GeTeSe glass (atomic ratio Ge:Te:Se = 50:39:11) / r2SCAN with HSE06's shift (remark: a learned potential made the glass) / refractive index at 1550 nm: 4.555